- CF2OS (space group P21/c): r2SCAN+D3(BJ) cell volume V (20 atoms) 306.5 Å³
- cubic RbCdCl3 (space group Pm-3m): MACE-MPA-0 (machine-learned potential) volume of the conventional unit cell 148.4 Å³, number of atoms in the cell 5
- Nb2O6W (space group P42/mnm): r2SCAN+U unit cell volume 213.8 Å³, number of atoms in the cell 18
- ordered In0.25Sc0.25Al0.5N (space group I-4m2): HSE06 unit cell volume 163.4 Å³, number of atoms in the cell 16
- BaMgHgSb2 (space group Pnma): HSE06+D3 cell volume (Z = 4) 592.6 Å³
- GaAl2N3 (space group Immm): LDA volume of the conventional unit cell (12 atoms) 101.7 Å³, volume per atom 8.479 Å³
- Ca2TiTaO6 (space group P4/mmm): SevenNet-0 (machine-learned potential) unit-cell volume 125.4 Å³, number of atoms in the cell 10
- Cd8La2LiZn (space group Pmm2): r2SCAN unit-cell volume 278.0 Å³, number of formula units Z 1
- O5SSc4 (space group P-3m1): r2SCAN cell volume V (Z = 1) 121.9 Å³
- AgAu3In2Sn3 (space group P3m1): PET-OMat-S (machine-learned potential) unit cell volume 220.4 Å³, number of atoms in the cell 9
- As4Co2Zr9 (space group P4/mbm): PBE conventional cell volume (30 atoms) 567.6 Å³, volume per atom 18.92 Å³
- In3Pt2 (space group P-3m1): vdW-DF2 cell volume (5 atoms) 119.1 Å³
- Al2PdPt3Y2 (space group P3m1): r2SCAN conventional cell volume 149.3 Å³, number of formula units Z 1
- Ag2S4SiZn (space group I-4): MS-PBEl unit-cell volume 338.2 Å³, number of atoms in the cell 16
- Ga4Se3S (space group Pm): PET-OMat-S+D3(BJ) (machine-learned potential) volume of the unit cell 190.0 Å³, number of atoms in the cell 8
- KNaSe (space group R-3m): LDA conventional cell volume (hexagonal axes) 563.7 Å³, number of atoms in the cell 18, volume per atom 31.31 Å³
- CSi3V2Zr3 (space group P63/mcm): r2SCAN unit cell volume 270.4 Å³, number of formula units Z 2
- SnSi5Ge5C (space group Cm): PET-OMat-S (machine-learned potential) unit cell volume (24 atoms) 498.0 Å³
- SSe4Te5Zr5 (space group P3m1): rev-vdW-DF2 volume of the unit cell 406.3 Å³, number of formula units Z 1
- O3RuSr (space group Imma): PBEsol volume of the unit cell (20 atoms) 238.1 Å³, volume per atom 11.90 Å³
- TeSe3 (space group R-3c): PBEsol unit cell volume (hexagonal axes) 563.9 Å³, number of formula units Z 6
- B3Co7Y2 (space group P6/mmm): r2SCAN volume of the conventional unit cell (Z = 2) 276.5 Å³
- Bi2Nb6Zn (space group P-62m): r2SCAN unit-cell volume 176.1 Å³, number of atoms in the cell 9
- monoclinic NaS2Sb (space group C2/c): r2SCAN volume of the conventional unit cell 389.8 Å³, number of atoms in the cell 16